Compound  Space group  Method  Result
La2GaAl2Si  P-6m2  r2SCAN  electric field gradient V_zz at La 3.62 ×10²¹ V/m²; La quadrupolar asymmetry parameter η_Q 0.00; La quadrupolar coupling constant C_Q (absolute value) 18.0 MHz; highest nuclear quadrupole resonance frequency of lanthanum 3.86 MHz; electric field gradient V_zz at Ga 2.56 ×10²¹ V/m²; Ga quadrupolar asymmetry parameter η_Q 0.00
YZrF7  P21  r2SCAN  electric field gradient V_zz at Y 4.55 ×10²¹ V/m²; Y quadrupolar asymmetry parameter η_Q 0.49; electric field gradient V_zz at Zr -2.08 ×10²¹ V/m²; Zr quadrupolar asymmetry parameter η_Q 0.98; Zr quadrupolar coupling constant C_Q (absolute value) 8.86 MHz; highest nuclear quadrupole resonance frequency of zirconium 2.35 MHz